We ran r²SCAN on tetragonal GaAgMg2 (P4/mmm, tetragonal) and found that its permittivity at 633 nm (ε1) is -26 and its permittivity at 633 nm (ε2) is 12.
We ran MS1 on ZrMnGeC (P-6m2) and found that its density of states within about 0.4 eV of the Fermi level is 0.342 states/eV per atom, its spin polarisation near the Fermi level is -16.71 % and its largest spin moment on one atom is 1.603 μB.
When orthorhombic Mn3MoW2B4 (Amm2, orthorhombic) is calculated with r2SCAN+DMFT at 600 K with a fixed double counting, paramagnetic, with an assumed rate for phonons, the resistivity at 600 K by DMFT is 93 μΩ cm and the paramagnet's Seebeck coefficient at 600 K by DMFT is 8 μV/K.
When monoclinic Sr2P2Se6 (P21/c, monoclinic) (T = 600 K) is calculated with r2SCAN+rVV10, the median free path (heat carriers) is 14 nm, the median speed (heat carriers) is 1.8 km/s and the median lifetime (heat carriers) is 6.4 ps.
When Cu6TaNbSe8 (F-43m) is calculated with r²SCAN, the isochoric specific heat at 298 K is 0.293 J/(g K).
We ran r2SCAN+rVV10 on the (10-1) surface of Zr2TiTe6 (C2/m) (ending in Te over Zr) and found that its outer atoms move out from slab middle (Te) is -0.07 Å.
When cubic Pt4RuTa (F-43m, cubic) is calculated with HISS, the density of states within about 0.2 eV of the Fermi level is 0.391 states/eV per atom, the spin polarisation near the Fermi level is -33.61 % and the largest spin moment on one atom is 2.263 μB.
We ran r²SCAN on orthorhombic BiAlMg6 (Amm2, orthorhombic) and found that its interband ε2 (0.5 eV) is 127, its interband ε2 (0.75 eV) is 105, its interband ε2 (1 eV) is 74, its interband ε2 (1.25 eV) is 57, its interband ε2 (1.5 eV) is 39 and its interband ε2 (2 eV) is 22.